Calculated properties

Compound & Space group & Theory & Result \\
\hline
Ca2Pt4Ge3P & P-4m2 & r2SCAN meta-GGA & resistivity times mean free path along worst axis 74.6 ×10⁻¹⁶ Ω m² \\
AuAgHf & I4mm, no. 107 & r2SCAN meta-GGA & resistivity times mean free path along worst axis 31.9 ×10⁻¹⁶ Ω m²; spin polarisation of current -2 % \\
Bi$_4$AgLa$_2$ & P-4m2, no. 115 & r2SCAN+rVV10 & resistivity times mean free path along worst axis 58.4 ×10⁻¹⁶ Ω m² \\
CuRh$_4$Ni$_5$ & C2/m, no. 12 & r2SCAN meta-GGA & resistivity times mean free path along worst axis 10.5 ×10⁻¹⁶ Ω m²; spin polarisation of current 39 % \\
GaV$_2$N & P6$_3$/mmc, no. 194 & r2SCAN meta-GGA & resistivity times mean free path along worst axis 27.1 ×10⁻¹⁶ Ω m² \\
FeCuSe$_4$ & P2/m, no. 10 & r2SCAN meta-GGA & resistivity times mean free path along worst axis 26.3 ×10⁻¹⁶ Ω m²; spin polarisation of current 67 % \\
SnGa$_3$Ba$_2$ & Pmm2, no. 25 & r2SCAN meta-GGA & resistivity times mean free path along worst axis 38.3 ×10⁻¹⁶ Ω m² \\
ZnTa$_4$Ge & P4/mcc, no. 124 & r2SCAN meta-GGA & resistivity times mean free path along worst axis 24.9 ×10⁻¹⁶ Ω m² \\